Computed values

amorphous Al29Ti27Zr25La19 oxide; r2SCAN+rVV10 (remark: a learned potential made the glass); ion-clamped dielectric constant 4.26; static permittivity ε_s 21.2
InSnSiWOx glass (In:Sn:Si:W = 63:23:8:6); r2SCAN+rVV10 (remark: a learned potential made the glass); ion-clamped dielectric constant 4.19; static permittivity ε_s 15.4
Ga/Sn-doped In2O3 glass (17 cation % Ga and 5 cation % Sn); r2SCAN+rVV10 (remark: a learned potential made the glass); ion-clamped dielectric constant 4.38; static permittivity ε_s 16.0
amorphous Ge31Si27B23P19 oxide; r2SCAN+rVV10 (remark: a learned potential made the glass; the cells have voids); ion-clamped dielectric constant 2.35; static permittivity ε_s 4.78
SiAlYOx glass (Si:Al:Y = 68:21:11); r2SCAN+rVV10 (remark: a learned potential made the glass); ion-clamped dielectric constant 2.45; static permittivity ε_s 5.73
SiSrCaOx glass (Si:Sr:Ca = 60:24:16); r2SCAN+rVV10 (remark: a learned potential made the glass); ion-clamped dielectric constant 2.59; static permittivity ε_s 7.73
LaTaTiGeOx glass (La:Ta:Ti:Ge = 33:29:20:18); r2SCAN+rVV10 (remark: a learned potential made the glass); ion-clamped dielectric constant 4.17; static permittivity ε_s 20.4
ZrBiTiOx glass (Zr:Bi:Ti = 51:30:19); r2SCAN+rVV10 (remark: a learned potential made the glass); ion-clamped dielectric constant 4.99; static permittivity ε_s 28.0
amorphous As24Ga14Sb14Se48; r2SCAN+rVV10 (remark: a learned potential made the glass); ion-clamped dielectric constant 9.67; static permittivity ε_s 16.7
TaNbZrYOx glass (Ta:Nb:Zr:Y = 38:30:22:10); r2SCAN+rVV10 (remark: a learned potential made the glass); ion-clamped dielectric constant 4.32; static permittivity ε_s 20.5
amorphous Si53Al47 oxide; r2SCAN+rVV10 (remark: a learned potential made the glass); ion-clamped dielectric constant 2.39; static permittivity ε_s 5.58
amorphous Si42Se58; r2SCAN+rVV10 (remark: a learned potential made the glass); ion-clamped dielectric constant 5.13; static permittivity ε_s 6.56